Calculated properties

GeF2 (space group P212121) by QSGW with the vertex -> band gap by QSGW with the vertex 7.65 eV, least direct gap by QSGW with the vertex 8.11 eV
TiAuAl (space group No. 216) by QSGW with the vertex -> band gap by QSGW with the vertex 0.78 eV, least direct gap by QSGW with the vertex 0.85 eV
2H-LiNbSe<sub>2</sub> (space group No. 194) by QSGW with the vertex -> band gap by QSGW with the vertex 1.09 eV, least direct gap by QSGW with the vertex 1.66 eV
SrMgAsH (space group P3m1) by QSGW with the vertex -> band gap by QSGW with the vertex 2.92 eV, least direct gap by QSGW with the vertex 3.62 eV
cubic perovskite CsCaF<sub>3</sub> (space group No. 221) by QSGW with the vertex -> band gap by QSGW with the vertex 12.57 eV, least direct gap by QSGW with the vertex 12.57 eV